Pt4In3Tl (Fmmm)
functional: optPBE-vdW
unit cell volume: 609.6 Å³
number of formula units Z: 4
volume per atom: 19.05 Å³

triclinic CuNa₄F₆ (P-1, no. 2)
functional: r2SCAN
volume of the unit cell: 143.7 Å³
number of formula units Z: 1

Ru2CuAl (Pmmm)
functional: PBEsol
unit cell volume: 51.38 Å³
number of atoms in the cell: 4

monoclinic ordered SnS₀.₅Se₀.₅ (Cm, no. 8)
functional: rev-vdW-DF2
volume of the unit cell: 833.5 Å³
number of atoms in the cell: 32